Crystal & Space group & Method & Result \\
\hline
Rb2Pt(CO3)2 & C2/m & r²SCAN shifted to the HSE06 gap & zero-frequency electronic refractive index 1.69; ε_inf 2.85; index of refraction n for 589 nm light 1.71; static electronic birefringence 0.169; birefringence value (Δn) at λ = 589 nm 0.184; νd 42 \\
triclinic C14H26NiO6 & P-1 & r²SCAN+rVV10 shifted to the HSE06 gap & zero-frequency electronic refractive index 1.65; ε_inf 2.71; index of refraction n for 589 nm light 1.67; static electronic birefringence 0.201; birefringence value (Δn) at λ = 589 nm 0.234; νd 32 \\
Ag2Mg3Cl8 & C2/m & r²SCAN shifted to the HSE06 gap & zero-frequency electronic refractive index 1.75; ε_inf 3.07; index of refraction n for 589 nm light 1.78; static electronic birefringence 0.023; birefringence value (Δn) at λ = 589 nm 0.026; νd 45 \\
tetragonal TiBeNa2S4 & I-4 & r²SCAN shifted to the HSE06 gap & zero-frequency electronic refractive index 2.19; ε_inf 4.79; index of refraction n for 589 nm light 2.33; static electronic birefringence 0.039; birefringence value (Δn) at λ = 589 nm 0.050; νd 10 \\
monoclinic PuLiCs2I6 & C2/m & r²SCAN+rVV10 shifted to the HSE06 gap & zero-frequency electronic refractive index 1.85; ε_inf 3.41; index of refraction n for 589 nm light 1.89; static electronic birefringence 0.020; birefringence value (Δn) at λ = 589 nm 0.023; νd 29 \\
rhombohedral PaHgK2I6 & R3 & r²SCAN+rVV10 shifted to the HSE06 gap & zero-frequency electronic refractive index 1.80; ε_inf 3.25; index of refraction n for 589 nm light 1.85; static electronic birefringence 0.015; birefringence value (Δn) at λ = 589 nm 0.018; νd 25 \\
PbS3O10 & Pbcn & r²SCAN shifted to the HSE06 gap & zero-frequency electronic refractive index 1.70; ε_inf 2.91; index of refraction n for 589 nm light 1.72; static electronic birefringence 0.004; birefringence value (Δn) at λ = 589 nm 0.004; νd 55 \\
monoclinic Li3AtBr2 & Cc & r²SCAN+rVV10 shifted to the HSE06 gap & zero-frequency electronic refractive index 1.78; ε_inf 3.18; index of refraction n for 589 nm light 1.82; static electronic birefringence 0.004; birefringence value (Δn) at λ = 589 nm 0.005; νd 29 \\
triclinic Li2Ba6Pb3P12O40 & P-1 & r²SCAN shifted to the HSE06 gap & zero-frequency electronic refractive index 1.70; ε_inf 2.90; index of refraction n for 589 nm light 1.72; static electronic birefringence 0.012; birefringence value (Δn) at λ = 589 nm 0.013; νd 54 \\
tetragonal InNaGeSe4 & I-4 & r²SCAN+rVV10 shifted to the HSE06 gap & zero-frequency electronic refractive index 2.47; ε_inf 6.10; index of refraction n for 589 nm light 2.67; static electronic birefringence 0.144; birefringence value (Δn) at λ = 589 nm 0.153; direct-transition absorption onset at α = 1 × 10⁴ cm⁻¹ 2.81 eV \\
orthorhombic KVO6S & P212121 & r²SCAN shifted to the HSE06 gap & zero-frequency electronic refractive index 1.83; ε_inf 3.34; index of refraction n for 589 nm light 1.88; static electronic birefringence 0.092; birefringence value (Δn) at λ = 589 nm 0.102; νd 18 \\
orthorhombic MoCdCsF6 & Imma & r²SCAN+U shifted to the HSE06 gap & zero-frequency electronic refractive index 1.53; ε_inf 2.35; index of refraction n for 589 nm light 1.55; static electronic birefringence 0.010; birefringence value (Δn) at λ = 589 nm 0.011; νd 55 \\
triclinic C16H13F6N5O & P1 & r²SCAN+rVV10 shifted to the HSE06 gap & zero-frequency electronic refractive index 1.66; ε_inf 2.77; index of refraction n for 589 nm light 1.69; static electronic birefringence 0.163; birefringence value (Δn) at λ = 589 nm 0.180; νd 38 \\
monoclinic tantalum oxyphosphate (TaO(PO4)) & Cc & r²SCAN shifted to the HSE06 gap & zero-frequency electronic refractive index 1.87; ε_inf 3.49; index of refraction n for 589 nm light 1.91; static electronic birefringence 0.192; birefringence value (Δn) at λ = 589 nm 0.215; νd 33 \\
monoclinic Mg3CuCl8 & C2/m & r²SCAN+rVV10 shifted to the HSE06 gap & zero-frequency electronic refractive index 1.76; ε_inf 3.09; index of refraction n for 589 nm light 1.81; static electronic birefringence 0.102; birefringence value (Δn) at λ = 589 nm 0.132; νd 12 \\
rhombohedral InYSeS & R3m & r²SCAN+rVV10 shifted to the HSE06 gap & zero-frequency electronic refractive index 2.82; ε_inf 7.97; index of refraction n for 589 nm light 3.22; static electronic birefringence 0.154; birefringence value (Δn) at λ = 589 nm 0.231; direct-transition absorption onset at α = 1 × 10⁴ cm⁻¹ 2.62 eV \\
orthorhombic TaUO5 & P2221 & r²SCAN+U shifted to the HSE06 gap & zero-frequency electronic refractive index 2.12; ε_inf 4.51; index of refraction n for 589 nm light 2.18; static electronic birefringence 0.146; birefringence value (Δn) at λ = 589 nm 0.153; νd 25 \\
monoclinic V2NpLi3S6 & C2/m & r²SCAN shifted to the HSE06 gap & zero-frequency electronic refractive index 2.83; ε_inf 8.00; index of refraction n for 589 nm light 2.53; static electronic birefringence 0.713; birefringence value (Δn) at λ = 589 nm 1.129; direct-transition absorption onset at α = 1 × 10⁴ cm⁻¹ 1.41 eV \\
rhombohedral ScCoSr3O6 & R-3c & r²SCAN+U shifted to the HSE06 gap & zero-frequency electronic refractive index 1.99; ε_inf 3.96; index of refraction n for 589 nm light 2.04; static electronic birefringence 0.110; birefringence value (Δn) at λ = 589 nm 0.124; νd 31 \\
triclinic SnUBr6 & P-1 & r²SCAN+rVV10 shifted to the HSE06 gap & zero-frequency electronic refractive index 1.97; ε_inf 3.89; index of refraction n for 589 nm light 2.04; static electronic birefringence 0.086; birefringence value (Δn) at λ = 589 nm 0.104; direct-transition absorption onset at α = 1 × 10⁴ cm⁻¹ 3.23 eV \\
monoclinic Sb3O6TeCl & Cm & r²SCAN+rVV10 shifted to the HSE06 gap & zero-frequency electronic refractive index 1.93; ε_inf 3.74; index of refraction n for 589 nm light 2.00; static electronic birefringence 0.175; birefringence value (Δn) at λ = 589 nm 0.200; νd 21 \\
trigonal In3SeBr7 & P3m1 & r²SCAN+rVV10 shifted to the HSE06 gap & zero-frequency electronic refractive index 2.13; ε_inf 4.53; index of refraction n for 589 nm light 2.22; static electronic birefringence 0.034; birefringence value (Δn) at λ = 589 nm 0.035; νd 15 \\
Cs2RbNp3O12 & R-3m & r²SCAN shifted to the HSE06 gap & zero-frequency electronic refractive index 2.04; ε_inf 4.18; index of refraction n for 589 nm light 2.16; static electronic birefringence 0.124; birefringence value (Δn) at λ = 589 nm 0.223; νd 10 \\
monoclinic Cd2BiNaCl8 & P2/m & r²SCAN shifted to the HSE06 gap with spin–orbit coupling & zero-frequency electronic refractive index 1.97; ε_inf 3.88; index of refraction n for 589 nm light 2.06; static electronic birefringence 0.033; birefringence value (Δn) at λ = 589 nm 0.030; νd 14 \\
orthorhombic AuRbS & Cmcm & r²SCAN+rVV10 shifted to the HSE06 gap & zero-frequency electronic refractive index 2.16; ε_inf 4.67; index of refraction n for 589 nm light 2.27; static electronic birefringence 0.378; birefringence value (Δn) at λ = 589 nm 0.450; νd 14 \\
triclinic RuPuF6 & P-1 & r²SCAN shifted to the HSE06 gap & zero-frequency electronic refractive index 1.79; ε_inf 3.22; index of refraction n for 589 nm light 1.96; static electronic birefringence 0.279; birefringence value (Δn) at λ = 589 nm 0.585; direct-transition absorption onset at α = 1 × 10⁴ cm⁻¹ 2.35 eV \\
CsSe2IO8 & C2/m & r²SCAN shifted to the HSE06 gap & zero-frequency electronic refractive index 1.86; ε_inf 3.48; index of refraction n for 589 nm light 1.92; static electronic birefringence 0.281; birefringence value (Δn) at λ = 589 nm 0.321; νd 22 \\
orthorhombic MnNaK2O4 & Fddd & r²SCAN+U shifted to the HSE06 gap & zero-frequency electronic refractive index 1.77; ε_inf 3.14; index of refraction n for 589 nm light 1.82; static electronic birefringence 0.017; birefringence value (Δn) at λ = 589 nm 0.019; νd 22 \\
monoclinic CaTa2O11P2 & C2/c & r²SCAN shifted to the HSE06 gap & zero-frequency electronic refractive index 1.83; ε_inf 3.35; index of refraction n for 589 nm light 1.86; static electronic birefringence 0.021; birefringence value (Δn) at λ = 589 nm 0.026; νd 34 \\
triclinic C32H22F10N2O6 & P-1 & r²SCAN+rVV10 shifted to the HSE06 gap & zero-frequency electronic refractive index 1.74; ε_inf 3.04; index of refraction n for 589 nm light 1.80; static electronic birefringence 0.426; birefringence value (Δn) at λ = 589 nm 0.512; νd 15 \\
cubic Y4C3 & I-43d & r²SCAN shifted to the HSE06 gap & zero-frequency electronic refractive index 3.53; ε_inf 12.5; index of refraction n for 589 nm light 4.27; direct-transition absorption onset at α = 1 × 10⁴ cm⁻¹ 1.15 eV; calculated absorption onset relative to the band gap 0.01 eV; direct-transition absorption onset at α = 10 × 10⁴ cm⁻¹ 1.89 eV \\
triclinic W2TiMnLi4O12 & P1 & r²SCAN+U shifted to the HSE06 gap & zero-frequency electronic refractive index 2.34; ε_inf 5.49; index of refraction n for 589 nm light 2.47; static electronic birefringence 0.009; birefringence value (Δn) at λ = 589 nm 0.009; νd 13 \\